{"formula": "CoZr₆As₂", "sg": "P6̄2m, hexagonal", "xc": "DFT-r2SCAN", "CV at 50 K [J/(mol K)]": 56.7, "CV at 100 K [J/(mol K)]": 145.8, "CV at 200 K [J/(mol K)]": 199.8, "CV at 298 K [J/(mol K)]": 212.4, "CV at 600 K [J/(mol K)]": 221.4, "CV at 1000 K [J/(mol K)]": 223.2}
{"formula": "HfMgBi₂O₆", "sg": "P2₁/c, monoclinic", "xc": "DFT-r2SCAN", "CV at 50 K [J/(mol K)]": 48, "CV at 100 K [J/(mol K)]": 100, "CV at 200 K [J/(mol K)]": 173, "CV at 298 K [J/(mol K)]": 207, "CV at 600 K [J/(mol K)]": 237, "CV at 1000 K [J/(mol K)]": 245}
{"formula": "Ca(H₂PO₂)₂ (calcium hypophosphite)", "sg": "C2/c, monoclinic", "xc": "r2SCAN+rVV10", "CV at 50 K [J/(mol K)]": 36, "CV at 100 K [J/(mol K)]": 77, "CV at 200 K [J/(mol K)]": 118, "CV at 298 K [J/(mol K)]": 145, "CV at 600 K [J/(mol K)]": 202, "CV at 1000 K [J/(mol K)]": 236}
{"formula": "Li₂ZnGeO₄ (lithium zinc germanate)", "sg": "Pmn2₁, orthorhombic", "xc": "DFT-r2SCAN", "CV at 50 K [J/(mol K)]": 16.0, "CV at 100 K [J/(mol K)]": 48.0, "CV at 200 K [J/(mol K)]": 108.0, "CV at 298 K [J/(mol K)]": 143.2, "CV at 600 K [J/(mol K)]": 181.6, "CV at 1000 K [J/(mol K)]": 192.8}
{"formula": "MoCa₃N₄", "sg": "Pmn2₁, orthorhombic", "xc": "DFT-r2SCAN", "CV at 50 K [J/(mol K)]": 20.0, "CV at 100 K [J/(mol K)]": 62.4, "CV at 200 K [J/(mol K)]": 121.6, "CV at 298 K [J/(mol K)]": 152.0, "CV at 600 K [J/(mol K)]": 184.0, "CV at 1000 K [J/(mol K)]": 193.6}
{"formula": "Rb3Mn2Cl7", "sg": "I4/mmm", "xc": "r2SCAN+U+rVV10", "CV at 50 K [J/(mol K)]": 138, "CV at 100 K [J/(mol K)]": 226, "CV at 200 K [J/(mol K)]": 276, "CV at 298 K [J/(mol K)]": 288, "CV at 600 K [J/(mol K)]": 296, "CV at 1000 K [J/(mol K)]": 299}
{"formula": "BiSb₇Te₁₂", "sg": "C2/m, monoclinic", "xc": "r2SCAN+rVV10", "CV at 50 K [J/(mol K)]": 304, "CV at 100 K [J/(mol K)]": 432, "CV at 200 K [J/(mol K)]": 480, "CV at 298 K [J/(mol K)]": 490, "CV at 600 K [J/(mol K)]": 496, "CV at 1000 K [J/(mol K)]": 498}
{"formula": "Ge₂SeS", "sg": "R3m, rhombohedral", "xc": "r2SCAN+rVV10", "CV at 50 K [J/(mol K)]": 36.8, "CV at 100 K [J/(mol K)]": 65.2, "CV at 200 K [J/(mol K)]": 87.6, "CV at 298 K [J/(mol K)]": 94.0, "CV at 600 K [J/(mol K)]": 98.4, "CV at 1000 K [J/(mol K)]": 99.2}
{"formula": "RuAgTeO₆", "sg": "P3̄1c, trigonal", "xc": "DFT-r2SCAN", "CV at 50 K [J/(mol K)]": 34.2, "CV at 100 K [J/(mol K)]": 72.0, "CV at 200 K [J/(mol K)]": 133.2, "CV at 298 K [J/(mol K)]": 170.1, "CV at 600 K [J/(mol K)]": 207.9, "CV at 1000 K [J/(mol K)]": 217.8}
{"formula": "AgC₂N₂H₄S", "sg": "P1̄, triclinic", "xc": "r2SCAN+rVV10", "CV at 50 K [J/(mol K)]": 42, "CV at 100 K [J/(mol K)]": 72, "CV at 200 K [J/(mol K)]": 102, "CV at 298 K [J/(mol K)]": 123, "CV at 600 K [J/(mol K)]": 168, "CV at 1000 K [J/(mol K)]": 200}
{"formula": "InMn₃C", "sg": "Pm3̄m, cubic", "xc": "DFT-r2SCAN", "CV at 50 K [J/(mol K)]": 24.5, "CV at 100 K [J/(mol K)]": 63.0, "CV at 200 K [J/(mol K)]": 95.0, "CV at 298 K [J/(mol K)]": 107.5, "CV at 600 K [J/(mol K)]": 119.5, "CV at 1000 K [J/(mol K)]": 123.0}
{"formula": "AuSrBaAs", "sg": "F4̄3m, cubic", "xc": "r2SCAN+rVV10", "CV at 50 K [J/(mol K)]": 62.4, "CV at 100 K [J/(mol K)]": 87.2, "CV at 200 K [J/(mol K)]": 96.4, "CV at 298 K [J/(mol K)]": 98.0, "CV at 600 K [J/(mol K)]": 99.2, "CV at 1000 K [J/(mol K)]": 99.6}